monoclinic bismuth sesquioxide / HSEsol / net moment: 0.00 μB/atom
Eu₄Sb₂O [I4/mmm], +0.8% (001) biaxial strain / DFT (PBEsol) / net moment: 4.00 μB/atom
Na₂LiCe₃S₆ [C2/m] / r2SCAN meta-GGA / net moment: 0.25 μB/atom
Hf₃Te₂ [I4/mmm] / r2SCAN+D4 / net moment: 0.00 μB/atom
Zr₃InC₄ [Pm3̄m] / r2SCAN meta-GGA / net moment: 0.00 μB/atom
AgScHfO₄ [Pmc2₁] / r2SCAN meta-GGA / net moment: 0.00 μB/atom
Sr6GaN5 [P63/mcm] / r2SCAN meta-GGA / net moment: 0.00 μB/atom
W₃Te₂Se₄ [C2/m] / r2SCAN+rVV10 / net moment: 0.00 μB/atom
MnNi [Cmmm] / DFT (PBEsol) (remark: doubtful) / net moment: 0.74 μB/atom
Li₃UO₄ [I4/mmm] / r2SCAN+U / net moment: 0.00 μB/atom
Y₂ScCu [Pnma] / r2SCAN meta-GGA / net moment: 0.00 μB/atom
GdCuF₆ [R3̄m] / PBEsol+SOC / net moment: 1.12 μB/atom
La₂Ti₂SiO₉ [C2/m] / r2SCAN meta-GGA / net moment: 0.00 μB/atom
TiPd5Ge [P4/mmm] / r2SCAN meta-GGA / net moment: 0.00 μB/atom
β-dilithium sulfate / r2SCAN meta-GGA / net moment: 0.00 μB/atom
Ir3Se6Br2 [R-3] / r2SCAN meta-GGA / net moment: 0.00 μB/atom
MgFe₆Ge₄(0001) [R3̄m], 13.0 Å thick layer / DFT (PBEsol) / net moment: 0.89 μB/atom
Rb2Y2NpO6 [C2/m] / r2SCAN+U / net moment: 0.00 μB/atom
Y₂CuB₄O₁₀ [P2₁/c] / r2SCAN meta-GGA / net moment: 0.06 μB/atom
VNi₁₅Sb₄ [P4/mmm] / r2SCAN meta-GGA / net moment: 0.08 μB/atom
Co₂Al [P4/mmm] / r2SCAN meta-GGA / net moment: 0.83 μB/atom
C49 TiSi2 [Cmcm] / r2SCAN meta-GGA / net moment: 0.00 μB/atom
MoIr2Co [Ama2], +3% uniaxial strain along [100] / TM / net moment: 0.26 μB/atom
La₂AuSn₂ [C2/m] / r2SCAN meta-GGA / net moment: 0.17 μB/atom
Hf₄MnPd [P4/mmm] / r2SCAN meta-GGA / net moment: 0.62 μB/atom
As2S3 [P21] / r2SCAN+rVV10 / net moment: 0.00 μB/atom
BeB₂C₂ [Pmmn] / r2SCAN meta-GGA / net moment: 0.00 μB/atom
ScNi₂IrB [P4/mmm] / r2SCAN meta-GGA / net moment: 0.00 μB/atom
W₃Cr₂ [P4/mmm] / r2SCAN meta-GGA / net moment: 0.04 μB/atom
MnAu14In [Amm2] / r2SCAN meta-GGA / net moment: 0.00 μB/atom
Co₅Al₂ [R3̄m] / DFT-LDA / net moment: 0.85 μB/atom
ordered MnFeHf₀.₅Zr₀.₅Si₂ [C222] / AM05 / net moment: 0.75 μB/atom